Calculated properties

Crystal & Space group & Functional & C$_{P}$ (r²SCAN, T = 300 K) [J/(mol K)] \\
\hline
Mg2Si2As3P & C2 & r2SCAN, quasi-harmonic to first order, at constant pressure, with the electrons' part, if any & 175.2 \\